r²SCAN with spin–orbit coupling run on Fe6Co in No. 12 finished: magnetic anisotropy energy (MAE) = 0.0070 meV per magnetic atom, hardness parameter κ = 0.14, magnetization due to electron spin = 2.54 T
r²SCAN with spin–orbit coupling run on HfZr4Co5 in No. 123 finished: magnetic anisotropy energy (MAE) = -0.015 meV per magnetic atom, magnetization due to electron spin = 0.36 T
r²SCAN with spin–orbit coupling run on TiCoPdGa in No. 216 finished: magnetic anisotropy energy (MAE) = -0.011 meV per magnetic atom